According to PBEsol+U, zinc manganese tin oxide (ZnMn2SnO6) (R3) (no spin) (remark: doubtful: it includes the strain energy of another functional's geometry) has an energy referenced to the solution from a ferromagnetic initial guess of 3091 meV per Mn atom.